Computed values

HSE06 hybrid DFT gives CdZn$_2$O$_3$ (Cmc2$_1$, orthorhombic) a net spin moment of 0.0 μB per atom.
r2SCAN meta-GGA predicts that Pr2MgPd2 (P4/mbm) (remark: 4f moments left out) has a net spin moment of 0.0 μB per atom.
r2SCAN meta-GGA predicts that CeIrSi$_3$ (I4mm, tetragonal) has a net spin moment of 0.0 μB per atom.
r²SCAN+rVV10 gives La3PtBi (Pnma) a net spin moment of 0.0 μB per atom.